Calculated properties

* intermetallic Sr2LaPd2 in #127: r2SCAN unit cell volume (10 atoms) 291.0 Å³
* Al6SbAsTe4 in #12: PET-MAD-S 1.6 (machine-learned potential) unit cell volume (Z = 2) 555.8 Å³, volume per atom 23.16 Å³